Within r2SCAN+rVV10, Be3Se2Te (space group I-4m2, No. 119) is found to have an energy relative to the most stable decomposition products of 36 meV/atom.
Within PBE0, Ca11Ga2Mg21Na2O36 (space group P3m1, No. 156) is found to have an energy relative to the most stable decomposition products of 96 meV/atom.